DFT results

Mg4Au2Ge (R-3m)
functional: r²SCAN
unit cell volume (hexagonal axes, 21 atoms): 415.0 Å³
volume per atom: 19.76 Å³

Cs2HfBr5I (I4mm)
functional: HSE06
unit cell volume (18 atoms): 720.5 Å³
volume per atom: 40.03 Å³